First-principles data

r²SCAN+rVV10 predicts that C₂₀H₁₀O₂ in C2/c, #15 has a hull distance of 206 meV atom⁻¹, a cohesion energy of 5.78 eV/atom and a theoretical density of 1.54 g/cm³.
r²SCAN+rVV10 gives C₁₇H₁₁NdO₁₁ in P1̄, #2 (remark: 4f levels left out) a hull distance of 184 meV atom⁻¹ and a theoretical density of 2.27 g/cm³.
DFT-r2SCAN gives BiMg₂MnO₆ in R3, #146 a hull distance of 104 meV atom⁻¹, a cohesion energy of 4.66 eV/atom, a theoretical density of 6.17 g/cm³ and a formation energy per atom including spin-orbit coupling of -2.015 eV/atom.
DFT-r2SCAN predicts that BaF4 in P21/m has a hull distance of 12 meV atom⁻¹, a cohesion energy of 3.63 eV/atom and a theoretical density of 5.04 g/cm³.
r²SCAN+rVV10 predicts that CsPbTmBr₆ in P312, #149 (remark: 4f levels left out) has a hull distance of 47 meV atom⁻¹, a theoretical density of 4.43 g/cm³ and a formation energy per atom including spin-orbit coupling of -1.715 eV/atom.
r²SCAN+U predicts that neptunium(IV) oxide (NpO₂) in Fm3̄m, #225 has a hull distance of 0.0 meV atom⁻¹ and a theoretical density of 11.11 g/cm³. Experimentally, NpO2 (Fm-3m) has a density of 11.11 g/cm³ (cubic).
DFT-r2SCAN predicts that silver orthoarsenate (Ag₃AsO₄) in R3c, #161 has a hull distance of 7 meV atom⁻¹, a cohesion energy of 3.60 eV/atom and a theoretical density of 6.63 g/cm³. In the lab, Ag3AsO4 (P-43n) shows a density of 6.66 g/cm³ (298 K).
DFT-r2SCAN predicts that BaOsO₅ in Imm2, #44 has a hull distance of 50 meV atom⁻¹, a cohesion energy of 5.16 eV/atom, a theoretical density of 5.26 g/cm³ and a formation energy per atom including spin-orbit coupling of -1.679 eV/atom.
DFT-r2SCAN predicts that CuAs2O6 in C2/m has a hull distance of 0.0 meV atom⁻¹, a cohesion energy of 4.12 eV/atom and a theoretical density of 5.75 g/cm³.
r²SCAN+rVV10 gives UTe₂Br₂ in P1̄, #2 a hull distance of 32 meV atom⁻¹, a cohesion energy of 3.93 eV/atom, a theoretical density of 6.18 g/cm³ and a formation energy per atom including spin-orbit coupling of -1.124 eV/atom.
r²SCAN+rVV10 predicts that C₁₄H₂₄N₆O₁₂S₂Zn in P1̄, #2 has a hull distance of 158 meV atom⁻¹, a cohesion energy of 4.55 eV/atom and a theoretical density of 1.93 g/cm³.
r²SCAN+rVV10 gives La₂TeS₂ in P3̄m1, #164 a hull distance of 0.0 meV atom⁻¹, a cohesion energy of 5.77 eV/atom, a theoretical density of 5.18 g/cm³ and a formation energy per atom including spin-orbit coupling of -2.342 eV/atom.